DFT results

According to r2SCAN, AgRhSe2 (#160) has an E_form of -0.35 eV atom⁻¹.

At the r2SCAN level, TbOsB2 (Pnma) shows a product of resistivity and electron mean free path along the least favourable axis of 37.8 ×10⁻¹⁶ Ω m².

According to HSE06, CaFe2(PO4)2(OH) (Pbam) has a theoretical smallest valence-to-conduction band separation at the same k-point of 1.11 eV.

At the r2SCAN level, VMnFeRu (F-43m) shows a mean Bader atomic volume of vanadium of 9.8 Å^3, a mean Bader atomic volume of manganese of 10.8 Å^3, a mean Bader atomic volume of iron of 12.8 Å^3 and a mean Bader atomic volume of ruthenium of 18.1 Å^3.